First-principles data

## antimony trisulfide (R-3c, rhombohedral)
PBE0 results
photon energy at which the absorption coefficient reaches 10 μm⁻¹: 2.983 eV
reflectance at 589 nm: 27.31 %
real part of the complex refractive index at 589 nm: 3.189
k at 589 nm: 0.000
real part of the complex refractive index at 193 nm: 2.033
k at 193 nm: 2.317
experiment: Sb2S3 (Pnma): refractive index 3.308 (at 1550 nm, crystalline state, ellipsometry)

## Sr2Ca2AsBiO (I4mm, tetragonal), (110) plane strained biaxially by -1.5%
HSE06 results
photon energy at which the absorption coefficient reaches 10 μm⁻¹: 2.654 eV
reflectance at 589 nm: 26.60 %
real part of the complex refractive index at 589 nm: 3.110
real part of the complex refractive index at 193 nm: 1.581
k at 193 nm: 1.936

## Ga2Al4P5As (P3m1, trigonal), (0001) plane strained biaxially by -4.5%
r²SCAN results
photon energy at which the absorption coefficient reaches 10 μm⁻¹: 3.522 eV
reflectance at 589 nm: 26.92 %
real part of the complex refractive index at 589 nm: 3.157
k at 589 nm: 0.000
real part of the complex refractive index at 193 nm: 1.823
k at 193 nm: 2.991

## MgZnSSe (P6_3mc, hexagonal)
PBEsol results
photon energy at which the absorption coefficient reaches 10 μm⁻¹: 3.191 eV
reflectance at 589 nm: 22.01 %
real part of the complex refractive index at 589 nm: 2.757
k at 589 nm: 0.159
real part of the complex refractive index at 193 nm: 2.144
k at 193 nm: 2.062

## K4Te3Se (Pm)
HSE06 results
photon energy at which the absorption coefficient reaches 10 μm⁻¹: 2.316 eV
reflectance at 589 nm: 25.34 %
real part of the complex refractive index at 589 nm: 3.027
k at 589 nm: 0.018
real part of the complex refractive index at 193 nm: 2.025
k at 193 nm: 1.504

## AgGaSeSO8 (Cm, monoclinic)
r²SCAN results
photon energy at which the absorption coefficient reaches 10 μm⁻¹: 5.076 eV
reflectance at 589 nm: 8.685 %
real part of the complex refractive index at 589 nm: 1.836
k at 589 nm: 0.000
real part of the complex refractive index at 193 nm: 1.998
k at 193 nm: 0.371

## CsMg3ZnPAs2 (Pmm2, orthorhombic), (010) plane strained biaxially by -1%
GW (G₀W₀@r²SCAN) results
photon energy at which the absorption coefficient reaches 10 μm⁻¹: 3.167 eV
reflectance at 589 nm: 24.48 %
real part of the complex refractive index at 589 nm: 2.958
k at 589 nm: 0.043
real part of the complex refractive index at 193 nm: 1.466
k at 193 nm: 2.337

## Pb4CdSe5 (I4/mmm, tetragonal)
revTPSS results
photon energy at which the absorption coefficient reaches 10 μm⁻¹: 1.520 eV
reflectance at 589 nm: 53.72 %
real part of the complex refractive index at 589 nm: 5.753
k at 589 nm: 2.029
real part of the complex refractive index at 193 nm: 1.182
k at 193 nm: 1.591